Computed values

rhombohedral InSe (0001) contacted by cubic NiAl (111) was studied in r²SCAN+rVV10 with HSE06 band edges (remark: this method failed a lab check: a barrier's change between two metals on one substrate), where its barrier height Φ_Bn equals -0.17 eV and its barrier height Φ_Bp equals 1.29 eV. Within r²SCAN+rVV10 shifted to the HSE06 gap, C₆H₁₂O₆ [P2₁, No. 4] is found to have a n(589 nm) at 31° from c of 1.59, a refractive index at 589 nm for light polarized along b of 1.60 and a refractive index at 589 nm for light polarized at 48° to a of 1.61. Cs2PbMnBr6 [P-3m1] was studied in r²SCAN+U+rVV10, where its ab-plane effective electron mass equals 1.1 mₑ and its m_e* along c equals 2.4 mₑ. LaNbV₂Se₅ [P1, No. 1] was studied in r²SCAN+rVV10, where its maximum on-site magnetic moment equals 2.31 μB, its net magnetization equals 0.00 T, its Fermi-level spin polarization magnitude equals 18 % and its FM stabilisation energy against the most favourable competing order equals -255 meV per magnetic atom. Sr₆As₂PSe [P2₁/c, No. 14] was studied in r²SCAN+rVV10, where its selenium electric field gradient (V_zz) equals 5.06 ×10²¹ V/m² and its selenium electric field gradient (EFG) asymmetry parameter equals 0.99. Within r²SCAN+rVV10, C₁₂H₁₃ClN₂O₄ [P2₁, No. 4] is found to have an average Bader volume of C of 9.8 Å^3, an average Bader volume of H of 4.4 Å^3, an average Bader volume of O of 17.3 Å^3, an average Bader volume of N of 14.5 Å^3 and an average Bader volume of Cl of 31.1 Å^3. MnSi₄ [Im-3m, No. 229] was studied in PBEsol+DMFT, where its largest lasting magnetic moment of any d shell in the paramagnetic regime equals 0.562 μB, its largest instantaneous d-shell moment m_inst equals 1.823 μB and its quasi-particle mass in units of the bare band mass equals 1.459. Within DFT-r2SCAN, Si₃As₄O₁₂ [C2, No. 5] is found to have a total magnetic moment per atom of 0.00 μB/atom. Zr₄AgAuN₂ [Amm2, No. 38] was studied in DFT-r2SCAN, where its silver electric field gradient (V_zz) equals 10.5 ×10²¹ V/m² and its silver electric field gradient (EFG) asymmetry parameter equals 0.11. Li2AcUF8 [I-4] was studied in r²SCAN+U shifted to the HSE06 gap, where its direct absorption edge (α = 1 μm⁻¹) equals 3.37 eV, its calculated offset of the absorption onset above the band gap equals 0.47 eV, its direct absorption edge (α = 10 μm⁻¹) equals 4.02 eV, its direct absorption coefficient at 589 nm equals 0.00 per μm and its ideal PCE at 0.5 μm absorber thickness (direct transitions only) equals 1.1 %. a-(ZrO₂)₀.₆₇₁(HfO₂)₀.₁₇₃(Sc₂O₃)₀.₀₈₁(Ta₂O₅)₀.₀₇₅ was studied in r²SCAN+rVV10 (remark: a learned potential made the glass), where its harmonic phonon specific heat at 100 K equals 0.156 J g⁻¹ K⁻¹, its harmonic phonon specific heat at 150 K equals 0.243 J g⁻¹ K⁻¹, its harmonic phonon specific heat at 200 K equals 0.312 J g⁻¹ K⁻¹, its harmonic phonon specific heat at 250 K equals 0.362 J g⁻¹ K⁻¹, its harmonic phonon specific heat at 300 K equals 0.399 J g⁻¹ K⁻¹ and its harmonic phonon specific heat at 400 K equals 0.445 J g⁻¹ K⁻¹. Within DFT-r2SCAN, CrCo₅Al₄ [P4/mmm, No. 123] is found to have a ρ × λ (worst axis) of 22.7 ×10⁻¹⁶ Ω m² and a charge-current spin polarization P_j of 4 %.